First-principles data

We ran r²SCAN on PbMgF$_{6}$ (No. 148) and found that its vibrational free energy (50 K) is 51 meV/atom, its vibrational free energy (100 K) is 48 meV/atom, its vibrational free energy (200 K) is 35 meV/atom, its vibrational free energy (298 K) is 13 meV/atom, its vibrational free energy (600 K) is -93 meV/atom and its vibrational free energy (1000 K) is -291 meV/atom.

When a (20-1) slab of FeNi$_{3}$ (No. 12) (terminated by a half-occupied layer of Fe over Ni) is calculated with r²SCAN, the surface energy is 2.50 J/m².

We ran r²SCAN on gehlenite (Ca$_{2}$Al$_{2}$SiO$_{7}$) and found that its nearest neighbours (Si–O) is 1.63 Å, its nearest neighbours (Al–O) is 1.71 Å and its nearest neighbours (Ca–O) is 2.39 Å.

We ran HSE on K$_{2}$BrF$_{8}$ (No. 12) and found that its sizes of the largest moments within atomic spheres (F) is 0.48 μB.

We ran r2SCAN+D3(BJ) on an atomically thin sheet of Hf$_{2}$TiSnS$_{8}$ (No. 12) (1L) and found that its hole mass (harmonic mean over directions) is 0.362 m_e.

We ran r2SCAN+rVV10 on AuIrTe4 (P2/m) and found that its calculated band gap with spin-orbit coupling is 0.00 eV.

We ran r²SCAN on a (11-20) slab of Ca$_{4}$CuAsS$_{3}$ (No. 194) and found that its surface energy is 0.99 J/m².

We ran revPBE+D3 on wolframite-type MgWO4 (P2/c) and found that its elastic constant C33 is 277 GPa, its elastic constant C44 is 73.1 GPa and its elastic constant C66 is 42.0 GPa.

When Ca$_{2}$AlGeAs (No. 11) is calculated with GGA-PBEsol, the bulk modulus is 50 GPa.

We ran r2SCAN+rVV10 on C$_{24}$H$_{26}$Cd$_{2}$N$_{4}$O$_{10}$ (No. 2) and found that its formation energy is -0.44 eV per atom.

We ran r2SCAN+U on AgMgCrF6 (P-31c) and found that its net magnetic moment is 0.33 μB per atom.

When S$_{F}$ in PtOF$_{2}$ (No. 29) (Wyckoff 4a, (x, y, z) = (0.16, 0.73, 0.17), μ$_{i}$ fixed by the compound's decomposition products) is calculated with r2SCAN+rVV10 with HSE06 band edges, the formation energy with Fermi level in mid gap is 3.20 eV.

When V$_{2}$WPt$_{8}$ (No. 12) is calculated with r²SCAN, the states at Fermi level with spin-orbit coupling is 0.71 per eV per atom and the cohesive energy with spin-orbit coupling is 5.69 eV/atom.

We ran r2SCAN+rVV10 on a (210) slab of KHTe (No. 61) and found that its surface energy is 0.23 J/m².

We ran r2SCAN+U+rVV10 on Ti$_{2}$I$_{3}$Cl (No. 31) and found that its mean Bader charge (Ti) is 1.41 e, its mean Bader charge (I) is -0.67 e and its mean Bader charge (Cl) is -0.80 e.

We ran r2SCAN+rVV10 on glassy GeSbSe (atomic ratio Ge:Sb:Se = 20:27:53) (remark: a learned potential made the glass) and found that its mean Born charge (Ge) is 2.28 e, its mean Born charge (Sb) is 2.13 e and its mean Born charge (Se) is -1.93 e.

We ran PBEsol+DMFT at 600 K with a fixed double counting on Ni2Pd2Pt (R-3m) (double counting: fixed, bands: pbesol, kelvin: 600) and found that its magnetic ions' share of the states at the poorer edge of the gap by DMFT, taken as 0 if there is no gap or a wide band sets it is 0.00 %.

We ran r2SCAN with HSE06 band edges on Nb$_{Si}$ in Be$_{2}$Si$_{2}$AsP$_{3}$ (No. 5) (at the defect's most favorable μ limit) and found that its formation energy with Fermi level in mid gap is 2.65 eV.

When CmIr3P (I4mm) is calculated with r²SCAN, the net moment is 6.75 μB per formula unit, the magnetisation is 0.93 T and the spin polarisation at Fermi level is 36 %.

When NdS(100) [Fm-3m] grown on TiO$_{2}$(100) [P4$_{2}$/mnm] is calculated with r2SCAN+rVV10, the shortest distance across is 2.30 Å and the interface dipole is -3.16 eV.

When glassy Ga$_{17.4}$Si$_{10.2}$W$_{6.5}$O$_{65.9}$ is calculated with r2SCAN+rVV10 (remark: a learned potential made the glass; this method failed its lab check; its conductivities tend to be low), the Allen-Feldman thermal conductivity (100 K) is 0.325 W/(m K), the Allen-Feldman thermal conductivity (150 K) is 0.417 W/(m K), the Allen-Feldman thermal conductivity (200 K) is 0.475 W/(m K), the Allen-Feldman thermal conductivity (250 K) is 0.516 W/(m K), the Allen-Feldman thermal conductivity (400 K) is 0.587 W/(m K) and the Allen-Feldman thermal conductivity (500 K) is 0.612 W/(m K).

We ran r2SCAN with HSE06 band edges on Cl on O's site in BaZnP2O7 (P-1) (site 2i at 0.3 0.65 0.43, in the growth that favours it most) and found that its formation energy with Fermi level in mid gap is 1.92 eV.

When Pb$_{2}$CGe (No. 156) is calculated with GGA-PBEsol, the volume is 24.5 Å³ per atom.

When BaCa$_{2}$Zn$_{4}$ (No. 71) is calculated with r²SCAN, the absorption of a small sphere in water (400 to 700 nm) is 38 μm²/μm³ and the absorption of a small sphere in water (700 to 1350 nm) is 5.6 μm²/μm³.